{"compound": "MgIn2O4", "space_group": "R3m", "method": "SCAN+rVV10", "unit cell volume (hexagonal axes) [Å³]": 526.3, "number of atoms in the cell": 42, "volume per atom [Å³]": 12.53}